| Formula | Symmetry | Theory | Electron-phonon resistivity at 300 K [μΩ cm] |
|---|---|---|---|
| ZrTiSb | P4/nmm, no. 129 | PBEsol | 25.8 |